Calculated properties

MgTaRhIr (I-4m2, tetragonal) was studied in r2SCAN meta-GGA, where its asymmetry parameter η of the Rh EFG tensor equals 0.00. Within r²SCAN+U, Na2MnGeF6 (R3) is found to have a convex hull distance ΔE_hull of 143 meV/atom and a ρ of 3.51 g/cm3. Pd2Ag5Ga (Pbam) was studied in r2SCAN meta-GGA, where its imaginary dielectric function ε_2 (interband only) at 0.5 eV equals 121, its imaginary dielectric function ε_2 (interband only) at 0.75 eV equals 78, its imaginary dielectric function ε_2 (interband only) at 1 eV equals 45, its imaginary dielectric function ε_2 (interband only) at 1.25 eV equals 27, its imaginary dielectric function ε_2 (interband only) at 1.5 eV equals 16 and its imaginary dielectric function ε_2 (interband only) at 2 eV equals 8.1. ScIrSb (Pnma, orthorhombic) was studied in r2SCAN meta-GGA, where its plasma frequency ω_p equals 3.49 eV, its √⟨v_F²⟩ equals 4.71 ×10⁵ m/s, its ρ·λ equals 20.2 ×10⁻¹⁶ Ω m², its minimum plasma frequency equals 2.61 eV, its largest intraband plasma frequency equals 4.67 eV and its figure of merit ρλ along the optimal transport axis equals 11.2 ×10⁻¹⁶ Ω m².